Pu$_{2}$PaK$_{3}$Se$_{6}$ in C2/m by r²SCAN+rVV10 → plasma energy ħω_p 0.44 eV, root-mean-square Fermi velocity 0.49 ×10⁵ m/s, ρ$_{0}$ × λ 140 ×10⁻¹⁶ Ω m², ω$_{p}$,min 0.14 eV, maximum Drude plasma frequency 0.62 eV, product of resistivity and electron mean free path along the most favourable axis 78.2 ×10⁻¹⁶ Ω m²